- ScIrSn4 [I4/mcm]: r²SCAN magnetic moment 0.00 μB/atom
- Ca2Ga2O2Se3 [P-3m1]: r²SCAN+rVV10 magnetic moment 0.00 μB/atom